Calculated properties

r2SCAN predicts that the (10-1) surface of monoclinic Li-Sc-Co-Ir compound LiSc16Co24Ir7 in C2/m, #12 has a surface energy σ of 2.02 J/m2.

LDA predicts that the (110) surface of tetragonal Ti-Fe-Zn compound Ti4FeZn in P4/mmm, #123 (film thickness 6.2 Å) (remark: doubtful: it includes the strain energy of another functional's geometry) has a surface energy σ of 2.50 J/m2.

r2SCAN predicts that the (01-12) surface of rhombohedral Zr-Fe compound ZrFe3 in R-3m, #166 has a surface energy σ of 2.37 J/m2.

HSE06 gives the (001) surface of monoclinic AuAsTe in C2/m, #12 (film thickness 19.7 Å) (remark: doubtful: it includes the strain energy of another functional's geometry) a surface energy σ of 0.05 J/m2.

r2SCAN gives the (100) surface of orthorhombic KSiON in P212121, #19 a surface energy σ of 0.87 J/m2.

r²SCAN+rVV10 predicts that the (0001) surface of trigonal LaAl2Ge2 (lanthanum aluminum germanide) in P-3m1, #164 has a surface energy σ of 0.98 J/m2.

HSE06 gives the (010) surface of Ta2WMo2 in Fmm2 (9.1 Å film) (remark: doubtful: it includes the strain energy of another functional's geometry) a surface energy σ of 2.99 J/m2.

r²SCAN+rVV10 predicts that the (011) surface of monoclinic CsGeTe2 in P21/c, #14 has a surface energy σ of 0.22 J/m2.